First-principles data

C16H13Cl5CoN4 (space group #2); r²SCAN+rVV10; number of electrons in occupied 3d states per Co atom: 7.3; occupied Co 3d band center relative to the valence band maximum: -2.10 eV; number of electrons in occupied 2p states per C atom: 2.5; occupied C 2p band center relative to the valence band maximum: -6.30 eV; number of electrons in occupied 2p states per N atom: 3.1; occupied N 2p band center relative to the valence band maximum: -6.74 eV
VRhIrZn (space group F-43m); r2SCAN meta-GGA; number of electrons in occupied 3d states per V atom: 3.8; centroid of the occupied V 3d PDOS (EF = 0): -2.89 eV; number of electrons in occupied 4d states per Rh atom: 8.4; centroid of the occupied Rh 4d PDOS (EF = 0): -3.31 eV; number of electrons in occupied 5d states per Ir atom: 8.1; centroid of the occupied Ir 5d PDOS (EF = 0): -3.61 eV
La2Cu3SnGe4 (space group P-4m2); r2SCAN meta-GGA; number of electrons in occupied 4p states per Ge atom: 3.0; centroid of the occupied Ge 4p PDOS (EF = 0): -3.41 eV
ZnNi7Ca2As3 (space group #119); r2SCAN meta-GGA; number of electrons in occupied 3d states per Ni atom: 8.9; centroid of the occupied Ni 3d PDOS (EF = 0): -1.75 eV; number of electrons in occupied 3d states per Zn atom: 10; centroid of the occupied Zn 3d PDOS (EF = 0): -7.08 eV; number of electrons in occupied 4s states per As atom: 1.7; centroid of the occupied As 4s PDOS (EF = 0): -11.94 eV
Au3Ca4Si (space group #25); r2SCAN meta-GGA; number of electrons in occupied 5d states per Au atom: 9.8; centroid of the occupied Au 5d PDOS (EF = 0): -4.82 eV; number of electrons in occupied 3p states per Si atom: 3.9; centroid of the occupied Si 3p PDOS (EF = 0): -1.85 eV
Ir2La2Ge (space group #15); r2SCAN meta-GGA; number of electrons in occupied 4s states per Ge atom: 1.4; centroid of the occupied Ge 4s PDOS (EF = 0): -9.10 eV; number of electrons in occupied 4p states per Ge atom: 2.8; centroid of the occupied Ge 4p PDOS (EF = 0): -3.30 eV
KHgScF6 (space group P-31c); r2SCAN meta-GGA; number of electrons in occupied 2p states per F atom: 5.7; occupied F 2p band center relative to the valence band maximum: -1.83 eV
MgCoMn3O8 (space group R-3m); r²SCAN+U; number of electrons in occupied 3d states per Co atom: 7.2; occupied Co 3d band center relative to the valence band maximum: -2.43 eV; number of electrons in occupied 3d states per Mn atom: 4.8; occupied Mn 3d band center relative to the valence band maximum: -4.29 eV; number of electrons in occupied 2p states per O atom: 5.0; occupied O 2p band center relative to the valence band maximum: -3.29 eV